Within MACE-MPA-0+D3(BJ) (machine-learned potential), yttrium platinum bismuth in F-43m is found to have a volume of the conventional unit cell of 294.7 Å³ and a number of atoms in the cell of 12.